Calculated properties

## C₁₂H₈CuN₄S₂ (space group C2/c)
r2SCAN+rVV10 shifted to the HSE06 gap results
refractive index extrapolated to infinite wavelength: 1.88
ε_inf: 3.53
refractive index at 589 nm: 1.94
birefringence Δn at long wavelengths: 0.399
birefringence (λ = 589 nm): 0.434
ν_d: 17

## C₃₀H₂₂Fe₂N₄O₄ (space group P1̄)
r2SCAN+rVV10 shifted to the HSE06 gap results
refractive index extrapolated to infinite wavelength: 1.79
ε_inf: 3.22
refractive index at 589 nm: 1.83
birefringence Δn at long wavelengths: 0.248
birefringence (λ = 589 nm): 0.268
ν_d: 33

## CaAgF₃ (calcium silver fluoride) (space group Cmmm)
r2SCAN shifted to the HSE06 gap results
refractive index extrapolated to infinite wavelength: 1.54
ε_inf: 2.37
refractive index at 589 nm: 1.55
birefringence Δn at long wavelengths: 0.052
birefringence (λ = 589 nm): 0.056
ν_d: 52

## Pb₄CmF₁₁ (space group R3m)
r2SCAN shifted to the HSE06 gap results
refractive index extrapolated to infinite wavelength: 1.79
ε_inf: 3.20
refractive index at 589 nm: 1.82
birefringence Δn at long wavelengths: 0.002
birefringence (λ = 589 nm): 0.002
ν_d: 41

## Ba₃F₈ (barium fluoride) (space group Cm)
r2SCAN shifted to the HSE06 gap results
refractive index extrapolated to infinite wavelength: 1.60
ε_inf: 2.57
refractive index at 589 nm: 1.65
birefringence Δn at long wavelengths: 0.160
birefringence (λ = 589 nm): 0.206
ν_d: 14

## CsKCa2Bi2 (space group P4mm)
r2SCAN shifted to the HSE06 gap+SOC results
refractive index extrapolated to infinite wavelength: 2.67
ε_inf: 7.13
refractive index at 589 nm: 3.39
birefringence Δn at long wavelengths: 0.033
birefringence (λ = 589 nm): 0.030
E_onset (direct absorption, α = 1/μm): 1.39 eV

## K₂CeUO₆ (potassium cerium uranium oxide) (space group Fm3̄m)
r2SCAN shifted to the HSE06 gap results
refractive index extrapolated to infinite wavelength: 2.05
ε_inf: 4.21
refractive index at 589 nm: 2.12
ν_d: 19
E_onset (direct absorption, α = 1/μm): 4.08 eV
calculated optical absorption onset relative to E_g: 0.27 eV

## C₈H₁₀Br₂MnN₄O₂ (space group C2/c)
r2SCAN+rVV10 shifted to the HSE06 gap results
refractive index extrapolated to infinite wavelength: 1.80
ε_inf: 3.24
refractive index at 589 nm: 1.86
birefringence Δn at long wavelengths: 0.125
birefringence (λ = 589 nm): 0.130
ν_d: 14

## CaMnSe2 (space group R-3m)
r2SCAN shifted to the HSE06 gap results
refractive index extrapolated to infinite wavelength: 2.44
ε_inf: 5.94
refractive index at 589 nm: 2.57
birefringence Δn at long wavelengths: 0.026
birefringence (λ = 589 nm): 0.035
ν_d: 14

## FeMoO4Cl (space group P4/nmm)
r2SCAN+U shifted to the HSE06 gap results
refractive index extrapolated to infinite wavelength: 2.04
ε_inf: 4.15
refractive index at 589 nm: 2.13
birefringence Δn at long wavelengths: 0.042
birefringence (λ = 589 nm): 0.057
ν_d: 14

## BaCa₂As₂ (barium calcium arsenide) (space group P3̄m1)
r2SCAN+rVV10 shifted to the HSE06 gap results
refractive index extrapolated to infinite wavelength: 2.55
ε_inf: 6.50
refractive index at 589 nm: 2.98
birefringence Δn at long wavelengths: 0.040
birefringence (λ = 589 nm): 0.064
E_onset (direct absorption, α = 1/μm): 2.22 eV

## GaAsS₄ (space group P2₁/c)
r2SCAN+rVV10 shifted to the HSE06 gap results
refractive index extrapolated to infinite wavelength: 2.33
ε_inf: 5.44
refractive index at 589 nm: 2.45
birefringence Δn at long wavelengths: 0.146
birefringence (λ = 589 nm): 0.170
ν_d: 14

## Ba₂Pd(PO₄)₂ (space group C2/m)
r2SCAN shifted to the HSE06 gap results
refractive index extrapolated to infinite wavelength: 1.70
ε_inf: 2.90
refractive index at 589 nm: 1.73
birefringence Δn at long wavelengths: 0.088
birefringence (λ = 589 nm): 0.102
ν_d: 40

## LiAg₃Br₄ (lithium silver bromide) (space group I4̄2m)
r2SCAN+rVV10 shifted to the HSE06 gap results
refractive index extrapolated to infinite wavelength: 1.89
ε_inf: 3.58
refractive index at 589 nm: 1.95
birefringence Δn at long wavelengths: 0.005
birefringence (λ = 589 nm): 0.005
ν_d: 19

## TbErCl6 (space group C2)
r2SCAN+rVV10 shifted to the HSE06 gap results
refractive index extrapolated to infinite wavelength: 1.74
ε_inf: 3.01
refractive index at 589 nm: 1.76
birefringence Δn at long wavelengths: 0.030
birefringence (λ = 589 nm): 0.032
ν_d: 39

## NaCrZr₂F₁₁ (sodium chromium zirconium fluoride) (space group C2/m)
r2SCAN+U shifted to the HSE06 gap results
refractive index extrapolated to infinite wavelength: 1.49
ε_inf: 2.21
refractive index at 589 nm: 1.50
birefringence Δn at long wavelengths: 0.035
birefringence (λ = 589 nm): 0.038
ν_d: 54

## Cs4KTl3Br8 (space group R-3m)
r2SCAN+rVV10 shifted to the HSE06 gap results
refractive index extrapolated to infinite wavelength: 1.81
ε_inf: 3.27
refractive index at 589 nm: 1.86
birefringence Δn at long wavelengths: 0.015
birefringence (λ = 589 nm): 0.018
ν_d: 24

## CsK(BF4)2 (space group R-3m)
r2SCAN shifted to the HSE06 gap results
refractive index extrapolated to infinite wavelength: 1.37
ε_inf: 1.88
refractive index at 589 nm: 1.38
birefringence Δn at long wavelengths: 0.000
birefringence (λ = 589 nm): 0.000
ν_d: 130

## Li₈Bi₂Po (space group Immm)
r2SCAN shifted to the HSE06 gap+SOC results
refractive index extrapolated to infinite wavelength: 3.05
ε_inf: 9.31
refractive index at 589 nm: 3.63
birefringence Δn at long wavelengths: 0.134
birefringence (λ = 589 nm): 0.068
E_onset (direct absorption, α = 1/μm): 0.95 eV

## TlCaMoCl₆ (thallium calcium molybdenum chloride) (space group P3̄1c)
r2SCAN+U+rVV10 shifted to the HSE06 gap results
refractive index extrapolated to infinite wavelength: 1.86
ε_inf: 3.48
refractive index at 589 nm: 1.92
birefringence Δn at long wavelengths: 0.001
birefringence (λ = 589 nm): 0.004
ν_d: 21

## MgCo₄O₈ (magnesium cobalt oxide) (space group R3m)
r2SCAN+U shifted to the HSE06 gap results
refractive index extrapolated to infinite wavelength: 2.72
ε_inf: 7.40
refractive index at 589 nm: 3.47
birefringence Δn at long wavelengths: 0.318
birefringence (λ = 589 nm): 0.735
E_onset (direct absorption, α = 1/μm): 2.15 eV

## Na₂BaPu₂O₇ (sodium barium plutonium oxide) (space group I4/mmm)
r2SCAN shifted to the HSE06 gap results
refractive index extrapolated to infinite wavelength: 2.05
ε_inf: 4.22
refractive index at 589 nm: 2.13
birefringence Δn at long wavelengths: 0.034
birefringence (λ = 589 nm): 0.030
E_onset (direct absorption, α = 1/μm): 3.14 eV

## NaYTe₄O₁₀ (space group P4₂/nbc)
r2SCAN shifted to the HSE06 gap results
refractive index extrapolated to infinite wavelength: 1.92
ε_inf: 3.70
refractive index at 589 nm: 1.97
birefringence Δn at long wavelengths: 0.141
birefringence (λ = 589 nm): 0.162
ν_d: 26

## fergusonite TmNbO₄
r2SCAN shifted to the HSE06 gap results
refractive index extrapolated to infinite wavelength: 2.10
ε_inf: 4.43
refractive index at 589 nm: 2.15
birefringence Δn at long wavelengths: 0.116
birefringence (λ = 589 nm): 0.126
ν_d: 37

## SrY2PdO5 (space group P4/mbm)
r2SCAN shifted to the HSE06 gap results
refractive index extrapolated to infinite wavelength: 2.10
ε_inf: 4.40
refractive index at 589 nm: 2.15
birefringence Δn at long wavelengths: 0.070
birefringence (λ = 589 nm): 0.082
ν_d: 31

## CoAlPaO₆ (cobalt aluminum protactinium oxide) (space group P312)
r2SCAN+U shifted to the HSE06 gap results
refractive index extrapolated to infinite wavelength: 2.39
ε_inf: 5.69
refractive index at 589 nm: 2.55
birefringence Δn at long wavelengths: 0.020
birefringence (λ = 589 nm): 0.033
ν_d: 9.1

## K₃LiPu₂Se₆ (potassium lithium plutonium selenide) (space group C2/m)
r2SCAN+rVV10 shifted to the HSE06 gap results
refractive index extrapolated to infinite wavelength: 2.61
ε_inf: 6.79
refractive index at 589 nm: 2.91
birefringence Δn at long wavelengths: 0.591
birefringence (λ = 589 nm): 0.828
E_onset (direct absorption, α = 1/μm): 1.44 eV

## KMg₄As₃ (potassium magnesium arsenide) (space group R3̄m)
r2SCAN+rVV10 shifted to the HSE06 gap results
refractive index extrapolated to infinite wavelength: 2.66
ε_inf: 7.06
refractive index at 589 nm: 2.97
birefringence Δn at long wavelengths: 0.041
birefringence (λ = 589 nm): 0.130
E_onset (direct absorption, α = 1/μm): 1.96 eV

## Fr₂KLaBr₆ (francium potassium lanthanum bromide) (space group Fm3̄m)
r2SCAN+rVV10 shifted to the HSE06 gap results
refractive index extrapolated to infinite wavelength: 1.72
ε_inf: 2.94
refractive index at 589 nm: 1.75
ν_d: 31
E_onset (direct absorption, α = 1/μm): 5.39 eV
calculated optical absorption onset relative to E_g: 0.09 eV

## C₇H₇NO₃ (space group P1̄)
r2SCAN+rVV10 shifted to the HSE06 gap results
refractive index extrapolated to infinite wavelength: 1.77
ε_inf: 3.12
refractive index at 589 nm: 1.84
birefringence Δn at long wavelengths: 0.514
birefringence (λ = 589 nm): 0.638
ν_d: 12

## Sr₂Bi₂Se₅ (strontium bismuth selenide) (space group P3̄m1)
r2SCAN shifted to the HSE06 gap+SOC results
refractive index extrapolated to infinite wavelength: 3.31
ε_inf: 11.0
refractive index at 589 nm: 3.68
birefringence Δn at long wavelengths: 0.379
birefringence (λ = 589 nm): 0.190
E_onset (direct absorption, α = 1/μm): 0.72 eV

## Na₃CdIn₃Br₈ (sodium cadmium indium bromide) (space group R3̄m)
r2SCAN+rVV10 shifted to the HSE06 gap results
refractive index extrapolated to infinite wavelength: 2.00
ε_inf: 3.98
refractive index at 589 nm: 2.09
birefringence Δn at long wavelengths: 0.080
birefringence (λ = 589 nm): 0.086
ν_d: 15